Computed values

K4CuO4 (space group Cm) / DFT (r2SCAN) / largest site-resolved magnetic moment: 0.40 μ_B / magnetic polarization J: 0.07 T / lowest energy among non-FM spin configurations, referenced to FM: 0.0 meV per magnetic atom
NaZn₃ (space group Pm3̄m, No. 221) / DFT (r2SCAN) / wavenumber of the lowest-lying optical phonon at the Brillouin zone centre (negative if imaginary): 64.66 cm⁻¹
Li3Bi (space group P63/m) / hybrid DFT (HSE06) / calculated minimum direct band gap: 0.48 eV
ScRhSb (space group F4̄3m, No. 216) / PBEsol with the coupling to phonons / Sommerfeld coefficient: 9.28 mJ/(mol K²)
Ho₃Hf₂B₁₀ (space group P6/mmm, No. 191) / DFT-PBE / mass density: 9.61 g/cm^3 / electronic DOS g(EF): 0.25 per eV per atom
YBiNb2O8 (space group P2) / the Bethe-Salpeter equation (on r²SCAN's bands) / S1 exciton binding energy (BSE): 0.424 eV / splitting between the lowest singlet and the lowest bright exciton: 0.000 meV / total oscillator strength of the lowest bright exciton: 0.93 per nm³ / oscillator strength of the first bright exciton along its strongest polarization direction: 2.8 per nm³ / singlet–triplet energy gap ΔEST: 63.7 meV
BaLaMn₂O₆ (space group Fm3̄m, No. 225) / DFT (r2SCAN) / formation energy: -2.78 eV/atom
In₂Te₃ (space group Pmmn, No. 59) / hybrid DFT (HSE06) / calculated minimum direct band gap: 1.24 eV [observed: In2Te3 (F-43m): smallest direct gap 1.14 eV (298 K)]